DFT results

With SOGGA, we obtain for the cesium lithium nickel fluoride CsLiNiF6 in P312, No. 149 (at the lattice parameters of CsLiPdF6) a lowest optical phonon frequency at Γ (imaginary shown as negative) of 45.73 cm⁻¹.